Simulation summary

Calculations on V2AgLiCl6 (R3) with r2SCAN+U yield a magnetic energy difference ΔE = E_other − EFM (lowest-energy other order) of -5 meV per magnetic atom.
With r2SCAN+U, we obtain for V2O3F (Pc) a magnetic energy difference ΔE = E_other − EFM (lowest-energy other order) of 15.2 meV per magnetic atom.
Calculations on V2IBr3 (Pc) with r2SCAN yield a magnetic energy difference ΔE = E_other − EFM (lowest-energy other order) of 3.2 meV per magnetic atom.
With r2SCAN+U+rVV10, we obtain for Mo2CsI2Br5 (I41/amd) a magnetic energy difference ΔE = E_other − EFM (lowest-energy other order) of -18 meV per magnetic atom.
With r2SCAN+rVV10, we obtain for technetium(III) bromide (TcBr3) (Fddd) a magnetic energy difference ΔE = E_other − EFM (lowest-energy other order) of 12 meV per magnetic atom.
With r2SCAN+rVV10, we obtain for diamminenickel(II) iodide (Ni(NH3)2I2) (C2) a magnetic energy difference ΔE = E_other − EFM (lowest-energy other order) of -1.8 meV per magnetic atom.
With r2SCAN, we obtain for Heusler VCo2Si a magnetic energy difference ΔE = E_other − EFM (lowest-energy other order) of 98.7 meV per magnetic atom.
With r2SCAN, we obtain for VFeF6 (R-3) a magnetic energy difference ΔE = E_other − EFM (lowest-energy other order) of 32 meV per magnetic atom.
Calculations on Zn2Mn2CsSb3 (P63/mmc) with r2SCAN+rVV10 yield a magnetic energy difference ΔE = E_other − EFM (lowest-energy other order) of -185 meV per magnetic atom.
With r2SCAN+U, we obtain for CrFeO3 (R3c) a magnetic energy difference ΔE = E_other − EFM (lowest-energy other order) of -140 meV per magnetic atom.
With r2SCAN, we obtain for Ca3GeN (Pm-3m) a magnetic energy difference ΔE = E_other − EFM (lowest-energy other order) of 4 meV per magnetic atom.
With r2SCAN+U, we obtain for dinickel trioxide (Ni2O3) (R-3c) a magnetic energy difference ΔE = E_other − EFM (lowest-energy other order) of 35.6 meV per magnetic atom.